DFT results

According to r2SCAN, Ba₅Dy₈Zn₄O₂₁ [I4/m, #87] has a CV at 50 K of 175 J/(mol K), a CV at 100 K of 407 J/(mol K), a CV at 200 K of 684 J/(mol K), a CV at 298 K of 802 J/(mol K), a CV at 600 K of 904 J/(mol K) and a CV at 1000 K of 931 J/(mol K).
According to r2SCAN+rVV10, NH₄Gd(C₂O₄)₂·H₂O [P2/c, #13] has a CV at 50 K of 50 J/(mol K), a CV at 100 K of 122 J/(mol K), a CV at 200 K of 214 J/(mol K), a CV at 298 K of 269 J/(mol K), a CV at 600 K of 368 J/(mol K) and a CV at 1000 K of 433 J/(mol K).
According to r2SCAN+rVV10, C16H10ClN3O2Zn [P21/m] has a CV at 50 K of 73 J/(mol K), a CV at 100 K of 142 J/(mol K), a CV at 200 K of 238 J/(mol K), a CV at 298 K of 323 J/(mol K), a CV at 600 K of 531 J/(mol K) and a CV at 1000 K of 660 J/(mol K).
According to r2SCAN+rVV10, C₁₂H₂₂N₂O₂S₂ [P1̄, #2] has a CV at 50 K of 80 J/(mol K), a CV at 100 K of 148 J/(mol K), a CV at 200 K of 244 J/(mol K), a CV at 298 K of 336 J/(mol K), a CV at 600 K of 572 J/(mol K) and a CV at 1000 K of 744 J/(mol K).
At the r2SCAN level, Ba4CaF10 [I4/m] shows a CV at 50 K of 84 J/(mol K), a CV at 100 K of 210 J/(mol K), a CV at 200 K of 315 J/(mol K), a CV at 298 K of 345 J/(mol K), a CV at 600 K of 366 J/(mol K) and a CV at 1000 K of 372 J/(mol K).
According to r2SCAN+U, Zn₂NiV₃O₈ [C2, #5] has a CV at 50 K of 28 J/(mol K), a CV at 100 K of 94 J/(mol K), a CV at 200 K of 206 J/(mol K), a CV at 298 K of 266 J/(mol K), a CV at 600 K of 323 J/(mol K) and a CV at 1000 K of 340 J/(mol K).
According to r2SCAN, Bi₂B₈O₁₅ (bismuth octaborate) [P2₁, #4] has a CV at 50 K of 72 J/(mol K), a CV at 100 K of 145 J/(mol K), a CV at 200 K of 255 J/(mol K), a CV at 298 K of 340 J/(mol K), a CV at 600 K of 497 J/(mol K) and a CV at 1000 K of 568 J/(mol K).
According to r2SCAN, Cs3Ga2F9 [P63/mmc] has a CV at 50 K of 106 J/(mol K), a CV at 100 K of 186 J/(mol K), a CV at 200 K of 269 J/(mol K), a CV at 298 K of 305 J/(mol K), a CV at 600 K of 336 J/(mol K) and a CV at 1000 K of 344 J/(mol K).
At the r2SCAN level, ZnGe(PO₄)₂ [C2/m, #12] shows a CV at 50 K of 24 J/(mol K), a CV at 100 K of 68 J/(mol K), a CV at 200 K of 143 J/(mol K), a CV at 298 K of 191 J/(mol K), a CV at 600 K of 257 J/(mol K) and a CV at 1000 K of 282 J/(mol K).
At the r2SCAN level, SNAS (Sr₃Al₃NbSi₂O₁₄) shows a CV at 50 K of 62 J/(mol K), a CV at 100 K of 163 J/(mol K), a CV at 200 K of 308 J/(mol K), a CV at 298 K of 398 J/(mol K), a CV at 600 K of 511 J/(mol K) and a CV at 1000 K of 550 J/(mol K).
At the r2SCAN+rVV10 level, tetragonal thallium monosulfide (TlS) [I4/mcm, #140] shows a CV at 50 K of 24.6 J/(mol K), a CV at 100 K of 36.4 J/(mol K), a CV at 200 K of 45.2 J/(mol K), a CV at 298 K of 47.6 J/(mol K), a CV at 600 K of 49.2 J/(mol K) and a CV at 1000 K of 49.6 J/(mol K).
At the r2SCAN level, Y5Ge2O12 [C2/m] shows a CV at 50 K of 42 J/(mol K), a CV at 100 K of 141 J/(mol K), a CV at 200 K of 296 J/(mol K), a CV at 298 K of 372 J/(mol K), a CV at 600 K of 445 J/(mol K) and a CV at 1000 K of 464 J/(mol K).
According to r2SCAN, ZnAl₂SeS₃ [P1, #1] has a CV at 50 K of 35.0 J/(mol K), a CV at 100 K of 79.8 J/(mol K), a CV at 200 K of 130.9 J/(mol K), a CV at 298 K of 151.2 J/(mol K), a CV at 600 K of 168.0 J/(mol K) and a CV at 1000 K of 172.2 J/(mol K).
According to r2SCAN+rVV10, La₂Te₂S [Cmc2₁, #36] has a CV at 50 K of 58.5 J/(mol K), a CV at 100 K of 95.0 J/(mol K), a CV at 200 K of 115.0 J/(mol K), a CV at 298 K of 120.0 J/(mol K), a CV at 600 K of 123.5 J/(mol K) and a CV at 1000 K of 124.5 J/(mol K).
According to r2SCAN, Ag₂CdGeS₄ [I4̄2m, #121] has a CV at 50 K of 72.0 J/(mol K), a CV at 100 K of 120.0 J/(mol K), a CV at 200 K of 168.0 J/(mol K), a CV at 298 K of 183.2 J/(mol K), a CV at 600 K of 195.2 J/(mol K) and a CV at 1000 K of 197.6 J/(mol K).
At the r2SCAN level, Y₅Ru₂O₁₂ [C2/m, #12] shows a CV at 50 K of 42 J/(mol K), a CV at 100 K of 139 J/(mol K), a CV at 200 K of 291 J/(mol K), a CV at 298 K of 369 J/(mol K), a CV at 600 K of 443 J/(mol K) and a CV at 1000 K of 462 J/(mol K).
At the r2SCAN level, MgNi2-type ScFe₂ shows a CV at 50 K of 10.2 J/(mol K), a CV at 100 K of 38.4 J/(mol K), a CV at 200 K of 62.4 J/(mol K), a CV at 298 K of 68.7 J/(mol K), a CV at 600 K of 73.2 J/(mol K) and a CV at 1000 K of 74.4 J/(mol K).
At the r2SCAN level, Ba7In(BO3)6 [R-3] shows a CV at 50 K of 157 J/(mol K), a CV at 100 K of 320 J/(mol K), a CV at 200 K of 480 J/(mol K), a CV at 298 K of 570 J/(mol K), a CV at 600 K of 704 J/(mol K) and a CV at 1000 K of 758 J/(mol K).
At the r2SCAN level, Ag3NSeO3 [R3c] shows a CV at 50 K of 65.6 J/(mol K), a CV at 100 K of 100.0 J/(mol K), a CV at 200 K of 139.2 J/(mol K), a CV at 298 K of 161.6 J/(mol K), a CV at 600 K of 187.2 J/(mol K) and a CV at 1000 K of 194.4 J/(mol K).
At the r2SCAN+rVV10 level, Ba₄HfS₆ [R3̄c, #167] shows a CV at 50 K of 94 J/(mol K), a CV at 100 K of 180 J/(mol K), a CV at 200 K of 242 J/(mol K), a CV at 298 K of 258 J/(mol K), a CV at 600 K of 271 J/(mol K) and a CV at 1000 K of 273 J/(mol K).
According to r2SCAN, CaNb2O4 [Pbcm] has a CV at 50 K of 9.1 J/(mol K), a CV at 100 K of 37.8 J/(mol K), a CV at 200 K of 98.0 J/(mol K), a CV at 298 K of 130.2 J/(mol K), a CV at 600 K of 161.7 J/(mol K) and a CV at 1000 K of 169.4 J/(mol K).
At the r2SCAN+U level, Sr₃MnTi₂O₉ [P3̄m1, #164] shows a CV at 50 K of 44 J/(mol K), a CV at 100 K of 128 J/(mol K), a CV at 200 K of 240 J/(mol K), a CV at 298 K of 296 J/(mol K), a CV at 600 K of 350 J/(mol K) and a CV at 1000 K of 364 J/(mol K).
According to r2SCAN+U, VWO₄ [P1̄, #2] has a CV at 50 K of 11.4 J/(mol K), a CV at 100 K of 37.8 J/(mol K), a CV at 200 K of 85.2 J/(mol K), a CV at 298 K of 111.0 J/(mol K), a CV at 600 K of 137.4 J/(mol K) and a CV at 1000 K of 145.2 J/(mol K).
According to r2SCAN+rVV10, Ba₃OSe₂ [C2/c, #15] has a CV at 50 K of 75.6 J/(mol K), a CV at 100 K of 112.8 J/(mol K), a CV at 200 K of 136.2 J/(mol K), a CV at 298 K of 142.8 J/(mol K), a CV at 600 K of 147.6 J/(mol K) and a CV at 1000 K of 148.8 J/(mol K).